Calculated properties

With r2SCAN, we obtain for ZrTi2AuN (space group P4/mmm) a magnetic moment of 0.00 μB per formula unit.
Calculations on tetragonal ScAlGe (space group P4/nmm, no. 129) with r2SCAN yield a magnetic moment of 0.00 μB per formula unit.
With PBE+U, we obtain for cubic Ni3PF12 (space group Im-3m, no. 229) (remark: another spin order may be lower) a magnetic moment of 4.99 μB per formula unit.
Calculations on rhombohedral LiSn2P2 (space group R-3m, no. 166) with rev-vdW-DF2 yield a magnetic moment of 0.00 μB per formula unit.
With r2SCAN+U, we obtain for orthorhombic ZrTiVO6 (space group Pna2_1, no. 33) (remark: the magnetic order is undecided) a magnetic moment of 1.00 μB per formula unit.
Calculations on hexagonal MnCuGa (space group P-62m, no. 189) with mBEEF (remark: other calculations of this phase find no net moment) yield a magnetic moment of 3.74 μB per formula unit.
Calculations on monoclinic In2SnO5 (space group P2_1/m, no. 11) with r2SCAN+rVV10 yield a magnetic moment of 0.00 μB per formula unit.
With r2SCANh, we obtain for triclinic Y2Sc2Te3Se2S2 (space group P-1, no. 2) a magnetic moment of 0.00 μB per formula unit.